Simulation summary

When melt-quenched amorphous 49.2Bi$_{2}$O$_{3}$-30.5WO$_{3}$-10.2Nb$_{2}$O$_{5}$-10.2Ta$_{2}$O$_{5}$ (mol%) is calculated with r²SCAN+rVV10 (remark: a learned potential made the glass), the density is 7.515 g/cm3, the E-modulus is 54.958 GPa, the mean cationic coordination number ⟨CN⟩ is 5.608, the mean bond length ⟨d⟩ is 2.156 Å and the E$_{form}$ is -2.040 eV per atom.
When Pb5Te6 (C2/m) is calculated with r²SCAN+rVV10, the E$_{form}$ is -0.3 eV per atom.
When a fcc Au (100) contact to tetragonal Ba$_{2}$CaWO$_{6}$ (001) is calculated with r²SCAN+rVV10 with HSE06 band edges (remark: this method failed a lab check: a barrier's change between two metals on one substrate), the electron barrier height is 1.52 eV and the hole barrier height is 2.73 eV.
When SnAgGe (F$\bar{4}$3m, no. 216) (fixed SnPtGe cell) is calculated with PET-OMAD-S (machine-learned potential), the frequency of the lowest Γ-point optical mode (negative values denote imaginary frequencies) is 127.0 cm-1.
We ran r2SCAN meta-GGA on CaMgVO4F (C2/c) and found that its optical permittivity ε$_{opt}$ is 3.17, its ionic dielectric constant is 8.52, its optical index n is 1.78, its birefringence is 0.056, its reflectance in the transparent region below the gap is 0.079 and its electronic polarizability α$_{e}$ is 9.89 Å³ per formula unit.
When BaLaIr$_{4}$Ge$_{4}$ (P4/mmm, no. 123) is calculated with r2SCAN meta-GGA (remark: metallic, and in good metals electrons carry most of the heat), the bulk-to-shear modulus ratio is 1.45, the speed of sound (longitudinal) is 4.03 km s⁻¹, the transverse elastic wave velocity v$_{t}$ is 2.42 km s⁻¹, the average sound velocity is 2.68 km s⁻¹, the θ$_{D}$ is 294 K and the glass limit of κ$_{lat}$ is 0.67 W m-1 K-1.
We ran r2SCAN meta-GGA on Pb$_{5}$ZnSe$_{3}$Te$_{3}$ (P3m1, no. 156) and found that its E$_{form}$ is -0.5 eV per atom.
We ran r2SCAN meta-GGA on Ca$_{4}$YO(BO$_{3}$)$_{3}$ (Cm, no. 8) (300 K) and found that its frequency at 90% cumulative lattice thermal conductivity is 282 cm-1.
When Gd$_{3}$BiO$_{4}$I$_{4}$ (Amm2, no. 38) is calculated with r²SCAN+rVV10, the paramagnetic Curie–Weiss temperature is -18 K.
We ran vdW-DF-cx on Sn$_{3}$Si$_{5}$C$_{6}$Ge$_{2}$ (P3m1, no. 156) (+0.8% isotropic strain within the (0001) plane) and found that its mean density of states in a window of roughly ±0.4 eV centred on E$_{F}$ is 0.126 states/eV per atom.
We ran HSE06 hybrid DFT on the (010) facet of TaS$_{4}$ (C2/c, no. 15) (outermost layer S, subsurface 2 S, from the bulk band edges) and found that its surface electron affinity is 3.2 eV.
We ran r²SCAN+rVV10 on Ca$_{5}$TeSe$_{4}$ (I4/m, no. 87) (600 K) and found that its median mean free path of heat-carrying phonons is 17 nm, its v$_{median}$ of heat-carrying phonons is 2.4 km s⁻¹ and its median lifetime of heat-carrying phonons is 6.8 ps.
When Ba$_{4}$PI$_{5}$ (C2/m, no. 12) is calculated with HSE06 hybrid DFT, the calculated energy gap is 2.5 eV.
We ran HSEsol on the (010) surface of Ca4AuSnN2 (Amm2) (5.2 Å film) and found that its mean density of states in a window of roughly ±0.2 eV centred on E$_{F}$ is 0.204 states/eV per atom.
When ZrTa$_{5}$C$_{2}$ (P2$_{1}$/m, no. 11) is calculated with r2SCAN meta-GGA, the volume per atom is 15 Å³ per atom.
We ran HSE06 hybrid DFT on the (10-1) surface of BaGa2As2 (P21/c) (ending in Ga over BaGaAs2, from the bulk band edges) and found that its valence band maximum below the vacuum level is 4.0 eV.
When CuHg$_{2}$GaTe$_{4}$ (Cm, no. 8) is calculated with HSE06 hybrid DFT, the calculated lowest direct band-gap energy E$_{dir}$ is 0.248 eV.
We ran r²SCAN shifted to the HSE06 gap on 8-MnP$_{4}$ (C2/c, no. 15) and found that its refractive index n along [010] at λ = 589 nm is 4.24, its n(589 nm) at 19° from the a axis is 4.33 and its n at 589 nm along the indicatrix axis 14° from the crystallographic c axis is 4.56.
When AgCuZnSnSe$_{4}$ (I$\bar{4}$, no. 82) (temperature: 300, mass of: Ag, mass: 63.5) is calculated with Boltzmann equation in r²SCAN, with Ag's mass set to 63.5, the share of κ$_{lat}$ due to interband phonon tunnelling at 300 K (r2SCAN, Boltzmann equation, mass substitution on one element) is 4.59 %, the Γ$_{4ph}$/Γ$_{total}$ of heat-carrying phonons at 300 K (r2SCAN, BTE, mass of one element changed) is 25.2 %, the κ-weighted median phonon MFP at 300 K with mass substitution on one element (Boltzmann transport, r2SCAN meta-GGA) is 104.6 nm, the r2SCAN phonon thermal conductivity in the a direction at 300 K from Boltzmann transport theory with one element's mass artificially altered is 2.61 W m-1 K-1, the phonon thermal conductivity along the b axis at T = 300 K from r²SCAN Boltzmann transport calculations with the mass of one atomic species modified is 2.61 W m-1 K-1 and the κ$_{ph}$ ∥ c (300 K, phonon BTE, DFT-r2SCAN, modified mass for one element) is 2.57 W m-1 K-1.
We ran r2SCAN meta-GGA on VMo3Cr4 (Pmmm) and found that its mean Bader charge on vanadium atoms is 0.64 e, its mean Bader charge on molybdenum atoms is -0.28 e and its mean Bader charge on chromium atoms is 0.05 e.
We ran GFN1-xTB (tight binding) on NbW3SSe7 (Cm) and found that its mean density of states in a window of roughly ±0.4 eV centred on E$_{F}$ is 0.410 states/eV per atom.
We ran r²SCAN+U on CaMg14TiO16 (Pmmm) and found that its magnetic moment is 0.0 Bohr magnetons per atom.
We ran r²SCAN+rVV10 on La$_{2}$GeS$_{5}$ (P2$_{1}$/c, no. 14) and found that its C$_{44}$ is 22.7 GPa, its C$_{55}$ is 20.2 GPa, its C$_{66}$ is 31.0 GPa, its C$_{15}$ is -6.9 GPa, its C$_{25}$ is -1.6 GPa and its C$_{35}$ is 6.8 GPa.
We ran r2SCAN meta-GGA on Y$_{3}$Cu$_{6}$Sn$_{5}$ (Immm, no. 71) and found that its mean Bader atomic volume of yttrium is 16.3 Å3, its mean Bader atomic volume of copper is 15.8 Å3 and its mean Bader atomic volume of tin is 25.3 Å3.
We ran r2SCAN meta-GGA on AgCO$_{2}$ (P2$_{1}$/c, no. 14) and found that its mean polar LO phonon energy is 27 meV.
When W$_{3}$CrPt$_{8}$ (Pmmm, no. 47) (double counting: fixed, bands: r2scan, kelvin: 600) is calculated with r²SCAN+DMFT at 600 K with a fixed double counting, paramagnetic, the DMFT gap in the paramagnetic phase is 0.0 eV, the long-time local moment from DMFT is 2.75 Bohr magnetons and the equal-time local moment from DMFT is 3.22 Bohr magnetons.
When Au$_{3}$Al$_{3}$Se$_{5}$S (Cm, no. 8) is calculated with DFT (PBEsol), the volume per atom is 22 Å³ per atom.
When S on the P site in anti-bixbyite Mg$_{3}$P$_{2}$ (Wyckoff 24d, x = 0.27, y = 0, z = 0.25) is calculated with r²SCAN with HSE06 band edges, the (0/+1) thermodynamic transition level above the valence band edge is 2.20 eV and the (0/+1) thermodynamic transition level below the conduction band edge is 0.04 eV.
We ran r²SCAN+U+rVV10 on NpTiCl6 (C2/m) and found that its μ_Np is 3.62 Bohr magnetons and its μ_Ti is 0.89 Bohr magnetons.
We ran r²SCAN shifted to the HSE06 gap on Ag$_{2}$PdO$_{2}$ (Immm, no. 71) and found that its calculated energy difference ΔE (absorption onset minus band gap) is 1.30 eV, its energy at which direct absorption first reaches 10 per micrometre is 2.70 eV, its α$_{dir}$(589 nm) is 0.00 per μm and its ideal solar cell efficiency for a 0.5 μm thick absorber with direct absorption only is 5.4 %.
We ran r2SCAN meta-GGA on MgZnS$_{2}$ (I$\bar{4}$2d, no. 122) (at a pressure of 1 GPa) and found that its frequency of the lowest Γ-point optical mode (negative values denote imaginary frequencies) is 101.6 cm-1, its ⟨ε$_{∞}$⟩ is 4.512, its orientationally averaged refractive index in the long-wavelength limit is 2.124 and its birefringence (n$_{e}$ − n$_{o}$) is 0.015.
When CrTa$_{3}$S$_{6}$ (P6$_{3}$22, no. 182) is calculated with r2SCAN meta-GGA, the intraband plasma frequency is 1.13 eV, the v$_{F}$,rms is 2.29 ×10⁵ m/s, the bulk resistivity × electron mean free path is 101 ×10⁻¹⁶ Ω m², the minimum plasma energy ħω_p is 1.05 eV, the ħω_p (max) is 1.28 eV and the ρλ product along the best axis is 80.6 ×10⁻¹⁶ Ω m².